DFT results

rhombohedral Bi2HgO6Pd (R3) by r2SCAN => volume 14 Å³ per atom